crystal; space group; method; resistivity times mean free path along worst axis [×10⁻¹⁶ Ω m²]; spin polarisation of current [%]
AuCuMnCr; I4̄m2, #119; DFT (r2SCAN); 13.4; 26